With r²SCAN+D3(BJ), we obtain for Sn2SSeTe2 [P3m1] (+2% biaxial strain in the (0001) plane, other dimensions held) a lowest zone-center optical phonon frequency (negative if imaginary) of 22.59 cm⁻¹.